Simulation summary

At the PBE+D3(BJ) level, CdZnS2 (P-4m2) shows a volume of the conventional unit cell (4 atoms) of 90.18 Å³. According to SevenNet-l3i5 (machine-learned potential), Al2PSb (Cm) has a volume of the conventional unit cell (8 atoms) of 201.9 Å³ and a volume per atom of 25.24 Å³. At the PET-OMat-S+D3(BJ) (machine-learned potential) level, Cd4Se2STe (Pm) shows a volume of the conventional unit cell of 233.5 Å³, a number of formula units Z of 1 and a volume per atom of 29.19 Å³. According to r²SCAN, Pt2NiSi (Fmmm) has a volume of the conventional unit cell of 426.1 Å³, a number of formula units Z of 8 and a volume per atom of 13.32 Å³. According to optPBE-vdW, Cr2Ni (Fd-3m) has a volume of the conventional unit cell (Z = 8) of 283.4 Å³ and a volume per atom of 11.81 Å³. According to PBE, AgSrLaTeO6 (F-43m) has a volume of the conventional unit cell of 586.1 Å³ and a number of atoms in the cell of 40. According to MEAM (force field), CoNi4 (C2/m) has a volume of the conventional unit cell of 109.7 Å³, a number of atoms in the cell of 10 and a volume per atom of 10.97 Å³. At the MS-PBEl level, TiIrCoAl (F-43m) shows a volume of the conventional unit cell (16 atoms) of 215.8 Å³. According to MACE-MPA-0 (machine-learned potential), rock-salt ScN (Fm-3m) has a volume of the conventional unit cell of 92.12 Å³ and a number of atoms in the cell of 8. At the r²SCAN+D3(BJ)-ATM+SOC level, W4Nb3 (R3m) shows a volume of the conventional unit cell (hexagonal axes, 21 atoms) of 347.3 Å³. According to PBEsol, MgHgZn2Te4 (Amm2) has a volume of the conventional unit cell (16 atoms) of 493.6 Å³. At the r²SCAN level, Ba3H (P6322) shows a volume of the conventional unit cell (Z = 2) of 360.2 Å³.